Computed values

Te8S (space group C2), temperature: 600, bands: hse06, carriers: holes, doping: 19
functional: AMSET without the carriers' screening of phonons (r²SCAN's bands fitted to HSE06's, with spin-orbit coupling)
polar optical phonon (POP) fraction of intrinsic hole scattering at 600 K: 46 %
inverse hole lifetime due to polar phonons in the impurity-free crystal at 600 K: 56.7 per ps
AMSET thermopower at 600 K for 10¹⁹ cm⁻³ hole doping: 425 uV/K